| Formula | Space group | Functional | Remark | Result |
|---|---|---|---|---|
| BaLaCuSeS$_2$ | Cmcm | r²SCAN with spin–orbit coupling | - | undoped carriers of each sign (900 K) 1.1e+16 per cm³ |
| InGeTe$_3$ | P$\bar{3}$1m | r²SCAN with spin–orbit coupling | The undoped crystal's own electrons and holes change the coefficient by 10 μV/K or more up to 10¹⁸ per cm³ at 600 K and up to 10¹⁹ at 900 K, and the second set's often at heavier doping and lower temperature too. Those values, of which some even have their sign reversed, hang on the gap, and on giving electrons and holes the same relaxation time. r2SCAN usually makes a gap too narrow. HSE06 gives these bands a gap of 0.78 eV | undoped carriers of each sign (300 K) 3.1e+14 per cm³; undoped carriers of each sign (600 K) 2.2e+17 per cm³; undoped carriers of each sign (900 K) 3.4e+18 per cm³ |
| HfAuIn | F-43m | r²SCAN with spin–orbit coupling | The undoped crystal's own electrons and holes change the coefficient by 10 μV/K or more up to 10¹⁹ per cm³ at 600 K and up to 10²⁰ at 900 K, and the second set's often at heavier doping and lower temperature too. Those values, of which some even have their sign reversed, hang on the gap, and on giving electrons and holes the same relaxation time. HSE06 gives these bands a gap of 0.51 eV | undoped carriers of each sign (300 K) 1.5e+16 per cm³; undoped carriers of each sign (600 K) 2.4e+18 per cm³; undoped carriers of each sign (900 K) 1.7e+19 per cm³ |
| Zn$_2$SiTe$_4$ | I$\bar{4}$2m | r²SCAN with spin–orbit coupling | - | undoped carriers of each sign (900 K) 2.7e+16 per cm³ |
| Y2Ru3Ge5 | Ibam | HSE06 with spin–orbit coupling | - | undoped carriers of each sign (300 K) 1.4e+20 per cm³; undoped carriers of each sign (600 K) 2.6e+20 per cm³; undoped carriers of each sign (900 K) 4.1e+20 per cm³ |
| cubic gallium(III) phosphide | - | r²SCAN with spin–orbit coupling | - | undoped carriers of each sign (900 K) 1.6e+15 per cm³ |
| Ba$_3$CrO$_6$ | Cmc2$_1$ | HSE06 with spin–orbit coupling | The electrons are so heavy that they may hop rather than move in bands, which the calculation assumes | undoped carriers of each sign (900 K) 1.7e+16 per cm³ |
| Ba$_2$CaSnS$_4$ | P2/m | r²SCAN with spin–orbit coupling | - | undoped carriers of each sign (900 K) 4.3e+15 per cm³ |
| SrMg$_2$As$_2$ | P$\bar{3}$m1 | r²SCAN with spin–orbit coupling | - | undoped carriers of each sign (900 K) 4.7e+15 per cm³ |
| AuRhS2 | R-3m | r²SCAN with spin–orbit coupling | The undoped crystal's own electrons and holes change the coefficient by 10 μV/K or more up to 10¹⁸ per cm³ at 600 K and up to 10¹⁹ at 900 K, and the second set's often at heavier doping and lower temperature too. Those values, of which some even have their sign reversed, hang on the gap, and on giving electrons and holes the same relaxation time. r2SCAN usually makes a gap too narrow. HSE06 gives these bands a gap of 1.53 eV | undoped carriers of each sign (600 K) 5.5e+16 per cm³; undoped carriers of each sign (900 K) 1.6e+18 per cm³ |
| TiGeTe$_4$ | Cmc2$_1$ | r²SCAN with spin–orbit coupling | The undoped crystal's own electrons and holes change the coefficient by 10 μV/K or more up to 10¹⁸ per cm³ at 300 K, up to 10¹⁹ at 600 K and up to 10²⁰ at 900 K, and the second set's often at heavier doping and lower temperature too. Those values hang on the gap, and on giving electrons and holes the same relaxation time. r2SCAN usually makes a gap too narrow | undoped carriers of each sign (300 K) 1.6e+17 per cm³; undoped carriers of each sign (600 K) 6.6e+18 per cm³; undoped carriers of each sign (900 K) 3.5e+19 per cm³ |
| anticotunnite dimagnesium silicide | - | r²SCAN with spin–orbit coupling | The undoped crystal's own electrons and holes change the coefficient by 10 μV/K or more up to 10²¹ per cm³ at 300 K, up to 10²¹ at 600 K and up to 10²¹ at 900 K, and the second set's often at heavier doping and lower temperature too. Those values hang on the overlap, and on giving electrons and holes the same relaxation time. r2SCAN can close a real gap | undoped carriers of each sign (300 K) 6e+20 per cm³; undoped carriers of each sign (600 K) 6.4e+20 per cm³; undoped carriers of each sign (900 K) 7.1e+20 per cm³ |
| La$_4$N$_2$Te$_2$S | C2/m | HSE06 with spin–orbit coupling | - | undoped carriers of each sign (600 K) 2e+15 per cm³; undoped carriers of each sign (900 K) 1.4e+17 per cm³ |
| YPd2Bi | Fm-3m | HSE06 with spin–orbit coupling | - | undoped carriers of each sign (300 K) 4.6e+20 per cm³; undoped carriers of each sign (600 K) 5.2e+20 per cm³; undoped carriers of each sign (900 K) 6.2e+20 per cm³ |
| Cu$_3$NbTe$_3$S | R3m | HSE06 with spin–orbit coupling | - | undoped carriers of each sign (900 K) 2.1e+16 per cm³ |
| CeTi$_2$O$_6$ | C2/c | r²SCAN with spin–orbit coupling | - | undoped carriers of each sign (900 K) 1e+17 per cm³ |
| W$_2$MoSe$_4$S$_2$ | P3m1 | r²SCAN with spin–orbit coupling | The undoped crystal's own electrons and holes change the coefficient by 10 μV/K or more up to 10¹⁸ per cm³ at 600 K and up to 10¹⁹ at 900 K, and the second set's often at heavier doping and lower temperature too. Those values, of which some even have their sign reversed, hang on the gap, and on giving electrons and holes the same relaxation time. r2SCAN usually makes a gap too narrow. HSE06 gives these bands a gap of 0.84 eV | undoped carriers of each sign (300 K) 1.2e+14 per cm³; undoped carriers of each sign (600 K) 1.3e+17 per cm³; undoped carriers of each sign (900 K) 1.8e+18 per cm³ |
| Cu2InGaSe4 | I-4 | HSE06 with spin–orbit coupling | - | undoped carriers of each sign (600 K) 7.4e+14 per cm³; undoped carriers of each sign (900 K) 4.3e+16 per cm³ |
| W2SeS3 | P-6m2 | r²SCAN with spin–orbit coupling | The undoped crystal's own electrons and holes change the coefficient by 10 μV/K or more up to 10¹⁸ per cm³ at 900 K, and the second set's often at heavier doping and lower temperature too. Those values hang on the gap, and on giving electrons and holes the same relaxation time. r2SCAN usually makes a gap too narrow. HSE06 gives these bands a gap of 1.14 eV | undoped carriers of each sign (600 K) 1.8e+16 per cm³; undoped carriers of each sign (900 K) 6e+17 per cm³ |
| LiGe | I4$_1$/a | HSE06 with spin–orbit coupling | - | undoped carriers of each sign (300 K) 9.7e+19 per cm³; undoped carriers of each sign (600 K) 1.3e+20 per cm³; undoped carriers of each sign (900 K) 1.8e+20 per cm³ |
| BiCuS$_2$ | Pnma | HSE06 with spin–orbit coupling | - | undoped carriers of each sign (600 K) 7.1e+15 per cm³; undoped carriers of each sign (900 K) 4.8e+17 per cm³ |
| SrCaMgAsP | Cmc2$_1$ | HSE06 with spin–orbit coupling | - | undoped carriers of each sign (900 K) 1.1e+15 per cm³ |